Calculated properties

According to LDA, orthorhombic intermetallic Nb15Co (Cmmm, No. 65) has a D(E) averaged from about 0.4 eV below to about 0.4 eV above EF of 1.196 states/eV per atom.
According to PBEsol+SOC, monoclinic manganese gold carbide (Mn2AuC) (C2/m, No. 12) has a D(E) averaged from about 0.4 eV below to about 0.4 eV above EF of 0.609 states/eV per atom, a largest local spin magnetic moment μ_spin of 2.604 μ_B and a maximum magnitude of the site-projected orbital moment of 0.040 μ_B.
According to SCAN+rVV10, L12 Ni3Sn has a D(E) averaged from about 0.4 eV below to about 0.4 eV above EF of 0.774 states/eV per atom.
According to r2SCAN, an Ir_Al center in CsCl-type cobalt monoaluminide (substituted fraction x = 1/16) has a D(E) averaged from about 0.4 eV below to about 0.4 eV above EF of 0.598 states/eV per atom.